crystal & space group & functional & result \\
\hline
Hf$_{2}$Rh$_{5}$Au & Pbam & r2SCAN meta-GGA & unit cell volume 246.2 Å³; number of atoms in the cell 16 \\
Ti$_{4}$GeN$_{2}$ & Cmcm & r2SCAN meta-GGA & unit cell volume 344.7 Å³; number of atoms in the cell 28; volume per atom 12.31 Å³ \\
ZrSiO & P4/nmm & r2SCAN meta-GGA & unit cell volume (Z = 2) 79.38 Å³ \\
PbZrF$_{6}$ & Fm$\bar{3}$m & DFT (PBEsol) & unit cell volume 706.2 Å³; number of atoms in the cell 32 \\